Task: estimate the PBEsol+DMFT result for Zr2HfMoC4 [P2/m] (remark: doubtful: the k-mesh, or the interpolation on it, may be too coarse).
Answer: electronic heat capacity coefficient 8.224 mJ/(mol K²)

Task: estimate the PBEsol+DMFT result for Co2Hf3Ge4(010) surface [C2/m] (thickness t = 4.0 Å).
Answer: electronic heat capacity coefficient 22.734 mJ/(mol K²)

Task: estimate the PBEsol+DMFT result for Mo6Sn2O [Fm-3m].
Answer: electronic heat capacity coefficient 24.993 mJ/(mol K²)

Q: What does PBEsol+DMFT give for Ni2CuAuTe8 [C2/m]?
A: The electronic heat capacity coefficient is 17.75 mJ/(mol K²).